Computed values

[r²SCAN+rVV10] BaRhBiSb (Cmcm): energy above hull = 5 meV/atom, cohesive energy = 4.17 eV/atom, states at Fermi level = 0.36 per eV per atom, unenhanced Sommerfeld coefficient = 3.36 mJ/(mol K²), density = 8.41 g/cm³, formation energy with spin-orbit coupling = -0.816 eV/atom
[r2SCAN] NpY3S4 (R-3m): energy above hull = 0.0 meV/atom, cohesive energy = 5.79 eV/atom, states at Fermi level = 0.49 per eV per atom, unenhanced Sommerfeld coefficient = 9.20 mJ/(mol K²), density = 6.12 g/cm³, formation energy with spin-orbit coupling = -2.195 eV/atom